r2SCAN+SOC gives FrRbI₂ (R3̄m, no. 166) a magnitude of the valence-band spin splitting of 0.00 meV, a linear-in-k valence-band spin-splitting parameter of 0.00 eV Å, a conduction-band spin splitting of 0.00 meV and a conduction-band spin-splitting coefficient α of 0.00 eV Å.
r2SCAN+SOC gives BaLaAuTe₃ (P2₁/m, no. 11) a magnitude of the valence-band spin splitting of 0.00 meV, a linear-in-k valence-band spin-splitting parameter of 0.00 eV Å, a conduction-band spin splitting of 0.00 meV and a conduction-band spin-splitting coefficient α of 0.00 eV Å.
r2SCAN+SOC predicts that C₆H₅Cl₂N (P2₁/c, no. 14) has a magnitude of the valence-band spin splitting of 0.00 meV, a linear-in-k valence-band spin-splitting parameter of 0.00 eV Å, a conduction-band spin splitting of 0.00 meV and a conduction-band spin-splitting coefficient α of 0.00 eV Å.
r2SCAN+SOC gives Cs₂CaI₃Br (Immm, no. 71) a magnitude of the valence-band spin splitting of 0.00 meV, a linear-in-k valence-band spin-splitting parameter of 0.00 eV Å, a conduction-band spin splitting of 0.00 meV and a conduction-band spin-splitting coefficient α of 0.00 eV Å.
r2SCAN+SOC gives C₄H₂Cl₂O₃ (P1̄, no. 2) a magnitude of the valence-band spin splitting of 0.00 meV, a linear-in-k valence-band spin-splitting parameter of 0.00 eV Å, a conduction-band spin splitting of 0.00 meV and a conduction-band spin-splitting coefficient α of 0.00 eV Å.
r2SCAN+SOC gives LiSrTeBr (R-3m) a magnitude of the valence-band spin splitting of 0.00 meV, a linear-in-k valence-band spin-splitting parameter of 0.00 eV Å, a conduction-band spin splitting of 0.00 meV and a conduction-band spin-splitting coefficient α of 0.00 eV Å.
r2SCAN+SOC predicts that KSbO(OH)₄ (P1̄, no. 2) has a magnitude of the valence-band spin splitting of 0.00 meV, a linear-in-k valence-band spin-splitting parameter of 0.00 eV Å, a conduction-band spin splitting of 0.00 meV and a conduction-band spin-splitting coefficient α of 0.00 eV Å.
r2SCAN+SOC predicts that BaSrZnSe3 (Pnma) has a magnitude of the valence-band spin splitting of 0.00 meV, a linear-in-k valence-band spin-splitting parameter of 0.00 eV Å, a conduction-band spin splitting of 0.00 meV and a conduction-band spin-splitting coefficient α of 0.00 eV Å.